Simulation summary

Compound, Symmetry, Case, Method, Remark, Result
Ca2Ni2P, #15, -, r2SCAN, -, field gradient Vzz (Ca) 3.90 ×10²¹ V/m²; field gradient's asymmetry (Ca) 0.79; quadrupole coupling size (Ca) 3.84 MHz; highest NQR line (Ca) 0.769 MHz; field gradient Vzz (Ni) 5.17 ×10²¹ V/m²; field gradient's asymmetry (Ni) 0.66
GeSiS3, P21/c, S on Ge's site, r2SCAN+rVV10 with HSE06 band edges, further charges may be stable, emission width at 300 K (electron capture at charge -3) 0.34 eV
Rb2TaI2Br4, #69, -, r2SCAN+rVV10, -, "electrons per atom (filled shells, Rb 4p) 6.0; band centre from the valence band top (filled shells, Rb 4p) -11.42 eV; electrons per atom (filled shells, Ta 5d) 3.6; electrons per atom (filled shells, I 5p) 5.4; band centre from the valence band top (filled shells, I 5p) -2.81 eV; electrons per atom (filled shells, Br 4p) 5.4"
SrMg2InSn, #107, -, r2SCAN, -, states at the Fermi level 0.24 per eV per atom
C16H11BrCl2O2, #2, -, HSE06, -, calculated band gap 3.0 eV
YNi deposited on ZnSe(001), -, -, r2SCAN with HSE06 band edges, this method failed its lab check, electron barrier 0.63 eV; hole barrier 1.66 eV
BaAg2MnV2O8, #147, -, r2SCAN+U, -, mean electron effective mass 4.10 m_e
Rh3Ni3Cu, Cm, -, HSE06, -, calculated band gap 0.0 eV
ordered K1.5Na0.5AgAs, #6, "potassium-site calcium (Ca(K)) (next to 4 Ag, 4 As, 4 K and 3 Na), 1 out of 12", r2SCAN, -, calculated widest gap near the Fermi level 1.022 eV; calculated gap between filled and empty levels 0.000 eV
a-Si0.88Na0.12O1.82, -, -, r2SCAN+rVV10, a learned potential made the glass, density 2.283 g/cm³; Young's modulus 66.791 GPa; mean coordination of the cations 4.184; mean bond length 1.763 Å; formation energy -2.914 eV/atom
NbMnRuGe, #216, -, r2SCAN, -, permittivity at 633 nm (ε1) 36; permittivity at 633 nm (ε2) 34
LaBO3, P-1, -, r2SCAN, -, hole mass (at 12° from [10−1]) 1.8 m_e; hole mass (at 19° from [1−11]) 2.3 m_e; hole mass (at 18° from [111]) 38 m_e
ZrAuGa, #187, -, HSEsol, -, volume 18 Å³/atom
silver hexafluoroantimonate(V) (AgSbF6), #163, -, r2SCAN shifted to the HSE06 gap, -, refractive index at long wavelengths 1.49; electronic permittivity 2.22; refractive index at 589 nm 1.50; birefringence at long wavelengths 0.017; birefringence at 589 nm 0.020; Abbe number 43
V16CdIr15, I4/mmm, -, PBEsol, -, density of states within about 0.4 eV of the Fermi level 0.960 states/eV per atom
Hf2Zr2Al3, #191, -, r2SCAN+SOC, -, density of states within about 0.4 eV of the Fermi level 0.519 states/eV per atom
Zn2MnF6, #146, -, r2SCAN+U, -, elastic constant (C11) 92.0 GPa; elastic constant (C12) 46.7 GPa; elastic constant (C13) 40.9 GPa; elastic constant (C33) 86.8 GPa; elastic constant (C44) 28.7 GPa; elastic constant (C14) -4.7 GPa
MgCu5S5Se, #156, -, HSE03, -, density of states within about 0.4 eV of the Fermi level 0.563 states/eV per atom
Ti6Nb2Mo, #164, -, r2SCAN, -, magnetisation 0.37 T; spin polarisation at Fermi level 20 %
AuInSe2, R-3m, -, PBEsol, -, density of states within about 0.2 eV of the Fermi level 0.508 states/eV per atom; mean Fermi velocity 6.408 10⁵ m/s
(NH4)2InF5, #15, -, r2SCAN+rVV10 shifted to the HSE06 gap, -, refractive index at 589 nm (along b) 1.43; refractive index at 589 nm (at 12° from a) 1.44; refractive index at 589 nm (at 17° from c) 1.45
Cs4Mn3Cl10, #139, -, r2SCAN+U+rVV10, -, net magnetic moment 0.0 μB/atom
cadmium oxyorthosilicate (Cd3SiO5), #129, "oxygen-site nitrogen (N(O)), lattice site 8i, frac. coords [0.25, 0.56, 0.3]", r2SCAN with HSE06 band edges, -, zero phonon line (hole capture at charge -1) 1.57 eV
"a-AlCaSiOxNy (Al:Ca:Si = 65:19:16, O:N = 62:38)", -, -, r2SCAN+rVV10, a learned potential made the glass, harmonic heat capacity (100 K) 0.231 J/(g K); harmonic heat capacity (150 K) 0.396 J/(g K); harmonic heat capacity (200 K) 0.538 J/(g K); harmonic heat capacity (250 K) 0.656 J/(g K); harmonic heat capacity (300 K) 0.749 J/(g K); harmonic heat capacity (400 K) 0.879 J/(g K)
C26H18Cl6N2O2, #2, -, r2SCAN+rVV10, -, energy above hull 297 meV/atom; cohesive energy 5.02 eV/atom; density 1.60 g/cm³
AgCuZnSiTe4, #82, tellurium-site fluorine (F(Te)), DD-RSH-CAM, -, transition level above valence band (+1/-1) 0.92 eV; transition level below conduction band (+1/-1) 0.25 eV
NiPdSb6, #12, -, r2SCAN+rVV10, -, quadrupole coupling size (Pd) 19.2 MHz; highest NQR line (Pd) 5.50 MHz
CdS, P63mc, interstitial Cd, DD-RSH-CAM, further charges may be stable, transition level above valence band (+2/+1) 2.42 eV; transition level below conduction band (+2/+1) 0.35 eV; transition level above valence band (+1/0) 2.63 eV; transition level below conduction band (+1/0) 0.15 eV
Ti2AgAl3, #65, "(010)-oriented surface, d_slab = 12.4 Å", r2SCAN+SOC, -, work function 4.2 eV
W2RhPt, Pmm2, -, r2SCAN, -, mean interband ε2 from 800 to 2500 nm 35
GdCoGe3, #42, -, HSE06, -, volume 17 Å³/atom
InAl2P3, #9, "temperature: 300, mass of: Al, mass: 69.7", "Boltzmann equation in r2SCAN+rVV10, with Al's mass set to 69.7", -, "share of the lattice thermal conductivity that is tunnelling between modes at 300 K by the Boltzmann equation in r2SCAN, with one element's mass changed 0.22 %; share of the heat-carrying phonons' scattering that is by four-phonon collisions at 300 K by the Boltzmann equation in r2SCAN, with one element's mass changed 14.7 %; free path beyond which half of the heat is carried at 300 K by the Boltzmann equation in r2SCAN, with one element's mass changed 550.6 nm; lattice thermal conductivity along a at 300 K by the Boltzmann equation in r2SCAN, with one element's mass changed 39.47 W/(m K); lattice thermal conductivity along b at 300 K by the Boltzmann equation in r2SCAN, with one element's mass changed 36.03 W/(m K); lattice thermal conductivity along c at 300 K by the Boltzmann equation in r2SCAN, with one element's mass changed 37.28 W/(m K)"